DFT results

Task: estimate the HSE result for MgGeAs2 in I-42d.
Answer: cell volume (16 atoms) 394.9 Å³ and volume per atom 24.68 Å³

Q: What does r²SCAN give for Bi8In3Nb4MoO28 in P1, no. 1?
A: The cell volume (Z = 1) is 634.5 Å³.

Task: estimate the r²SCAN result for BaMg2GeSi in I4mm, no. 107.
Answer: cell volume 242.6 Å³ and number of formula units Z 2

Task: estimate the r²SCAN result for MgCd3Te4 in Pmm2, no. 25.
Answer: cell volume 279.0 Å³, number of formula units Z 1 and volume per atom 34.87 Å³

Task: estimate the r²SCAN result for LaY2InN in P4/mmm, no. 123.
Answer: cell volume 120.0 Å³ and number of atoms in the cell 5

Task: estimate the r2SCAN+D4 result for Li3Rh in P-3m1.
Answer: cell volume 166.0 Å³ and number of atoms in the cell 12

Task: estimate the PET-OMat-S+D3(BJ) (machine-learned potential) result for CSe2 in Pnma.
Answer: cell volume (12 atoms) 343.4 Å³

Task: estimate the WC result for GeSi3 in Cmcm, no. 63.
Answer: cell volume 331.8 Å³ and number of formula units Z 4

Q: What does MS0 give for ordered AlP0.5Sb0.5 in R3m, no. 160?
A: The cell volume (hexagonal axes, 24 atoms) is 597.9 Å³ and the volume per atom is 24.91 Å³.

Q: What does GGA-PBEsol give for Nb8Co in I4/mmm, no. 139?
A: The cell volume is 299.3 Å³ and the number of atoms in the cell is 18.

Task: estimate the vdW-DF-cx result for MgSnO2 in P3m1, no. 156.
Answer: cell volume (4 atoms) 62.96 Å³

Task: estimate the GGA-PBE result for zinc-blende gallium arsenide in F-43m, no. 216.
Answer: cell volume 191.4 Å³, number of atoms in the cell 8 and volume per atom 23.92 Å³